crystal & symmetry & system & method & mean lattice thermal conductivity at 300 K [W/(m K)] & mean lattice thermal conductivity at 300 K with a single isotope of each element [W/(m K)] \\
\hline
ZnMg$_{3}$O$_{4}$ & Pmmm, #47 & under biaxial strain of +1.2% in the (001) plane & PET-OMAD-S (machine-learned potential) & 13.60 & 13.96 \\